Computed values

- K3GdTe2O9 (P63/mmc), 155Gd Mössbauer effect: DFT-r2SCAN Gd isomer shift relative to the SmPd3 source 0.55 mm/s, Gd quadrupole interaction eQV_zz 0.66 mm/s, zz component of the Gd electric-field-gradient tensor in its principal axis system 1.49 ×10²¹ V/m², EFG asymmetry (Gd) 0.00